Sc2Ir5SiB2 in P4/mbm, element: Si | r2SCAN, harmonic | r2SCAN first phonon gap ω_top/ω_bottom (no gap = 1) 1.2 | zero-point energy EZP from r2SCAN phonons 44.9 meV per atom | S_vib(298 K, r2SCAN) 278 J/(mol K) | Si phonon band center from r2SCAN 270 cm⁻¹ | r²SCAN average force constant of silicon 126 N/m | RMS displacement of Si along one axis at 0 K (r2SCAN) 0.0484 Å
rhombohedral La₂Cu₁₅Al₂ in R3̄m, no. 166 | r2SCAN, harmonic | r2SCAN first phonon gap ω_top/ω_bottom (no gap = 1) 1.28 | zero-point energy EZP from r2SCAN phonons 28.8 meV per atom | S_vib(298 K, r2SCAN) 667 J/(mol K)
orthorhombic NaCuTiS₃ in Pnma, no. 62 | r2SCAN, harmonic | r2SCAN first phonon gap ω_top/ω_bottom (no gap = 1) 1 | zero-point energy EZP from r2SCAN phonons 37.3 meV per atom | S_vib(298 K, r2SCAN) 179.4 J/(mol K)
orthorhombic LaNi₂Al₃ in Cmcm, no. 63, element: Ni | r2SCAN, harmonic | r2SCAN first phonon gap ω_top/ω_bottom (no gap = 1) 1.03 | zero-point energy EZP from r2SCAN phonons 41.7 meV per atom | S_vib(298 K, r2SCAN) 163.2 J/(mol K) | Ni phonon band center from r2SCAN 195 cm⁻¹ | r²SCAN average force constant of nickel 146 N/m | RMS displacement of Ni along one axis at 0 K (r2SCAN) 0.0408 Å
monoclinic ScH₂Br in P2₁/c, no. 14 | r2SCAN+rVV10, harmonic | r2SCAN first phonon gap ω_top/ω_bottom (no gap = 1) 2.11 | zero-point energy EZP from r2SCAN phonons 120.0 meV per atom | S_vib(298 K, r2SCAN) 76.4 J/(mol K)
cubic Pb₃₁SnSe₃₂ in Pm3̄m, no. 221, element: Sn | r2SCAN+rVV10, harmonic | r2SCAN first phonon gap ω_top/ω_bottom (no gap = 1) 1 | zero-point energy EZP from r2SCAN phonons 15.3 meV per atom | S_vib(298 K, r2SCAN) 3251 J/(mol K) | Sn phonon band center from r2SCAN 68 cm⁻¹ | r²SCAN average force constant of tin 38 N/m | RMS displacement of Sn along one axis at 0 K (r2SCAN) 0.0508 Å
HfZr5N6 in C2/m | r2SCAN, harmonic | r2SCAN first phonon gap ω_top/ω_bottom (no gap = 1) 1.96 | zero-point energy EZP from r2SCAN phonons 60.8 meV per atom | S_vib(298 K, r2SCAN) 241 J/(mol K)
orthorhombic YZr₂Sn in Cmcm, no. 63 | r2SCAN, harmonic | r2SCAN first phonon gap ω_top/ω_bottom (no gap = 1) 1 | zero-point energy EZP from r2SCAN phonons 24.9 meV per atom | S_vib(298 K, r2SCAN) 150.0 J/(mol K)
cubic Cs₃YF₆ in Ia3̄, no. 206 | r2SCAN+rVV10, harmonic | r2SCAN first phonon gap ω_top/ω_bottom (no gap = 1) 1.09 | zero-point energy EZP from r2SCAN phonons 31.8 meV per atom | S_vib(298 K, r2SCAN) 378 J/(mol K)
monoclinic Y₂PtSi₂ in C2/m, no. 12 | r2SCAN, harmonic | r2SCAN first phonon gap ω_top/ω_bottom (no gap = 1) 1.07 | zero-point energy EZP from r2SCAN phonons 33.9 meV per atom | S_vib(298 K, r2SCAN) 161.5 J/(mol K)
Ti3WN6 in Cmc21 | r2SCAN, harmonic | r2SCAN first phonon gap ω_top/ω_bottom (no gap = 1) 1.01 | zero-point energy EZP from r2SCAN phonons 78.0 meV per atom | S_vib(298 K, r2SCAN) 164 J/(mol K)
Rb2WO3(TeO3) in P213 | r2SCAN, harmonic | r2SCAN first phonon gap ω_top/ω_bottom (no gap = 1) 1.05 | zero-point energy EZP from r2SCAN phonons 56.2 meV per atom | S_vib(298 K, r2SCAN) 277 J/(mol K)
orthorhombic Zn₂CoMn₉N₁₂ in Fmmm, no. 69 | r2SCAN, harmonic | r2SCAN first phonon gap ω_top/ω_bottom (no gap = 1) 1.04 | zero-point energy EZP from r2SCAN phonons 60.6 meV per atom | S_vib(298 K, r2SCAN) 449 J/(mol K) | volumetric lattice heat capacity CV/V at 298 K from r2SCAN harmonic phonons 3.66 MJ/(m³·K)
Ga2TeSe2 in Cc | r2SCAN, harmonic | r2SCAN first phonon gap ω_top/ω_bottom (no gap = 1) 1.1 | zero-point energy EZP from r2SCAN phonons 27.1 meV per atom | S_vib(298 K, r2SCAN) 191.5 J/(mol K) | volumetric lattice heat capacity CV/V at 298 K from r2SCAN harmonic phonons 1.45 MJ/(m³·K)
orthorhombic Ba₅Ga₆O₁₄ in Cmc2₁, no. 36 | r2SCAN, harmonic | r2SCAN first phonon gap ω_top/ω_bottom (no gap = 1) 1.04 | zero-point energy EZP from r2SCAN phonons 57.5 meV per atom | S_vib(298 K, r2SCAN) 608 J/(mol K)
monoclinic copper germanium sulfide (Cu2GeS3) | r2SCAN, harmonic | r2SCAN first phonon gap ω_top/ω_bottom (no gap = 1) 1.36 | zero-point energy EZP from r2SCAN phonons 38.6 meV per atom | S_vib(298 K, r2SCAN) 182.4 J/(mol K) [lab value: standard entropy 189 J/(mol K) (298 K, EMF)]
cubic Ba₆ZrO₈ in Fm3̄m, no. 225 | r2SCAN, harmonic | r2SCAN first phonon gap ω_top/ω_bottom (no gap = 1) 1.15 | zero-point energy EZP from r2SCAN phonons 39.2 meV per atom | S_vib(298 K, r2SCAN) 470 J/(mol K)
tetragonal Zn₃BeS₄ in I4̄2m, no. 121 | r2SCAN, harmonic | r2SCAN first phonon gap ω_top/ω_bottom (no gap = 1) 1.25 | zero-point energy EZP from r2SCAN phonons 48.0 meV per atom | S_vib(298 K, r2SCAN) 204.0 J/(mol K)
TiSb2 in I4/mcm, element: Sb | r2SCAN+rVV10, harmonic | r2SCAN first phonon gap ω_top/ω_bottom (no gap = 1) 1 | zero-point energy EZP from r2SCAN phonons 29.1 meV per atom | S_vib(298 K, r2SCAN) 105.0 J/(mol K) | Sb phonon band center from r2SCAN 121 cm⁻¹ | r²SCAN average force constant of antimony 117 N/m | RMS displacement of Sb along one axis at 0 K (r2SCAN) 0.0359 Å
cubic PaTiTc₂ in Fm3̄m, no. 225 | r2SCAN, harmonic | r2SCAN first phonon gap ω_top/ω_bottom (no gap = 1) 1.26 | zero-point energy EZP from r2SCAN phonons 25.3 meV per atom | S_vib(298 K, r2SCAN) 153.2 J/(mol K)
hexagonal TiInB in P6̄m2, no. 187 | r2SCAN, harmonic | r2SCAN first phonon gap ω_top/ω_bottom (no gap = 1) 1.49 | zero-point energy EZP from r2SCAN phonons 61.2 meV per atom | S_vib(298 K, r2SCAN) 71.4 J/(mol K)
rhombohedral Mn₃Co₃Ga₂ in R3m, no. 160 | r2SCAN, harmonic | r2SCAN first phonon gap ω_top/ω_bottom (no gap = 1) 1 | zero-point energy EZP from r2SCAN phonons 38.5 meV per atom | S_vib(298 K, r2SCAN) 219.2 J/(mol K) | volumetric lattice heat capacity CV/V at 298 K from r2SCAN harmonic phonons 3.123 MJ/(m³·K)
rhombohedral (NF₃)(CF₄) in R3m, no. 160 | r2SCAN+rVV10, harmonic (remark: relaxed again to a c axis 13% shorter than its try's) | r2SCAN first phonon gap ω_top/ω_bottom (no gap = 1) 4.27 | zero-point energy EZP from r2SCAN phonons 85.6 meV per atom | S_vib(298 K, r2SCAN) 255.6 J/(mol K)
monoclinic BaBi₂Ru₈O₂₄ in Cm, no. 8 | harmonic phonons (r2SCAN+rVV10, with PBEsol+U's Born charges) | r2SCAN first phonon gap ω_top/ω_bottom (no gap = 1) 1.13 | zero-point energy EZP from r2SCAN phonons 67.6 meV per atom | S_vib(298 K, r2SCAN) 686 J/(mol K) | CV(298 K) from r2SCAN harmonic phonons 658 J/(mol K)
hexagonal Fe₃InGe₂ in P6/mmm, no. 191 | r2SCAN, harmonic | r2SCAN first phonon gap ω_top/ω_bottom (no gap = 1) 1 | zero-point energy EZP from r2SCAN phonons 34.0 meV per atom | S_vib(298 K, r2SCAN) 189.0 J/(mol K)
tetragonal Li₂SrB₁₄ in P4/mbm, no. 127 | r2SCAN, harmonic | r2SCAN first phonon gap ω_top/ω_bottom (no gap = 1) 1.07 | zero-point energy EZP from r2SCAN phonons 111.5 meV per atom | S_vib(298 K, r2SCAN) 182 J/(mol K)
MoZn5 in P-3m1, element: Zn | r2SCAN, harmonic | r2SCAN first phonon gap ω_top/ω_bottom (no gap = 1) 1 | zero-point energy EZP from r2SCAN phonons 28.3 meV per atom | S_vib(298 K, r2SCAN) 208.8 J/(mol K) | Zn phonon band center from r2SCAN 146 cm⁻¹ | r²SCAN average force constant of zinc 91 N/m | RMS displacement of Zn along one axis at 0 K (r2SCAN) 0.0448 Å
rhombohedral LuY(BO₃)₂ in R3̄, no. 148 | r2SCAN, harmonic | r2SCAN first phonon gap ω_top/ω_bottom (no gap = 1) 1.13 | zero-point energy EZP from r2SCAN phonons 93.5 meV per atom | S_vib(298 K, r2SCAN) 172 J/(mol K)
Nd2Ir in Pnma | r2SCAN, harmonic | r2SCAN first phonon gap ω_top/ω_bottom (no gap = 1) 1 | zero-point energy EZP from r2SCAN phonons 17.2 meV per atom | S_vib(298 K, r2SCAN) 142.5 J/(mol K)
tetragonal LuNi in I4₁/amd, no. 141 | r2SCAN, harmonic | r2SCAN first phonon gap ω_top/ω_bottom (no gap = 1) 1.13 | zero-point energy EZP from r2SCAN phonons 22.3 meV per atom | S_vib(298 K, r2SCAN) 82.2 J/(mol K)
tetragonal Sr₃Nb₂O₇ in P4₂/mnm, no. 136 | r2SCAN, harmonic | r2SCAN first phonon gap ω_top/ω_bottom (no gap = 1) 1 | zero-point energy EZP from r2SCAN phonons 55.0 meV per atom | S_vib(298 K, r2SCAN) 286 J/(mol K) | volumetric lattice heat capacity CV/V at 298 K from r2SCAN harmonic phonons 2.432 MJ/(m³·K)
cubic La₃ZrO in Pm3̄m, no. 221 | r2SCAN+rVV10, harmonic | r2SCAN first phonon gap ω_top/ω_bottom (no gap = 1) 1.58 | zero-point energy EZP from r2SCAN phonons 26.0 meV per atom | S_vib(298 K, r2SCAN) 203.5 J/(mol K)